| crystal | symmetry | case | method | remark | result |
|---|---|---|---|---|---|
| Sr3Pd2O5 | Immm | - | r²SCAN | - | partial DOS of Sr 4d states at EF per eV and Sr atom 0.003; partial DOS of Pd 4d states at EF per eV and Pd atom 0.15; partial DOS of O 2p states at EF per eV and O atom 0.050 |
| rhombohedral Mn2AlCr3Se8 | R-3m | - | r2SCAN shifted to the HSE06 gap | - | RI at 589 nm (polarization ⊥ c) 3.62; refractive index at 589 nm for light polarized along c 3.63 |
| tetragonal Y3RuZn2 | P4/mmm | - | PBEsol | - | a-axis lattice constant 3.457 Å; cell parameter along the c axis 10.48 Å; ρ 6.612 g/cm³; avg. NN distance rNN 2.976 Å |
| rhombohedral Pr7BBr12 | R-3 | - | HSE06 | 4f moments left out | maximum magnitude of the atomic-sphere moment μ(B) 0.12 Bohr magnetons; maximum magnitude of the atomic-sphere moment μ(Pr) 0.10 Bohr magnetons |
| rhombohedral Na5Ce3Te8 | R-3m | - | r2SCAN+rVV10 | - | NN Ce–Te separation 3.10 Å; NN Na–Te separation 3.18 Å |
| rhombohedral CaPd4CuGa2 | R-3m | - | r²SCAN | - | Ga 4p PDOS per atom integrated over occupied states 2.3; centroid of the occupied Ga 4p PDOS (EF = 0) -3.37 eV |
| monoclinic Ba2Ir2In | C2/c | - | r²SCAN | - | wavelength of the reflectance dip 430 nm; R at the reflectance dip 45 % |
| trigonal Sr3Hf2TiO9 | P-3m1 | n-type carriers | r2SCAN with spin–orbit coupling | - | maximum S²σ/τ at 300 K 21 ×10¹⁰ W/(m K² s); maximum S²σ/τ at 600 K 53 ×10¹⁰ W/(m K² s); maximum S²σ/τ at 900 K 72 ×10¹⁰ W/(m K² s) |
| hexagonal Sc3Zr3NiTe2 | P-62m | - | r²SCAN | - | volume-normalised absorption cross-section of a small spherical particle in water over 400–700 nm 16 μm²/μm³; volume-normalised absorption cross-section of a small spherical particle in water over 700–1350 nm 6.0 μm²/μm³ |
| orthorhombic Ca7Ge3N2 | Cmmm | (110) face | r²SCAN | - | surface formation energy 0.67 J m-2 |
| orthorhombic CsIn2Br3 | Cmcm | - | HSE06 | - | computed energy gap 2.43 eV |
| orthorhombic La3SeS2 | Immm | - | r2SCAN+rVV10 | - | ρλ product along the least favorable axis 14.1 ×10⁻¹⁶ Ω m² |